{"formula": "monoclinic Na2Li4Cr2O7", "sg": "C2", "xc": "DFT (r2SCAN)", "remark": "another spin order may be lower", "total magnetic moment [μB/formula unit]": 3.99}
{"formula": "monoclinic SiB2O5", "sg": "C2", "xc": "DFT (PBE)", "total magnetic moment [μB/formula unit]": 0.00}
{"formula": "tetragonal ThAgPO", "sg": "P4/nmm", "xc": "DFT (r2SCAN)", "total magnetic moment [μB/formula unit]": 0.00}
{"formula": "tetragonal TiNbPt3", "sg": "I4mm", "xc": "DFT (PBEsol)", "total magnetic moment [μB/formula unit]": 0.00}
{"formula": "orthorhombic Dy2Co2Sn", "sg": "Immm", "xc": "DFT (r2SCAN)", "remark": "4f moments left out", "total magnetic moment [μB/formula unit]": 1.56}
{"formula": "rhombohedral ThMg4As4", "sg": "R-3m", "xc": "r2SCAN+rVV10", "total magnetic moment [μB/formula unit]": 0.00}
{"formula": "tetragonal Zn11Tl", "sg": "I41/amd", "xc": "DFT (r2SCAN)", "total magnetic moment [μB/formula unit]": 0.00}
{"formula": "EuIn", "sg": "P4/mmm", "xc": "DFT (r2SCAN)", "total magnetic moment [μB/formula unit]": 0.00}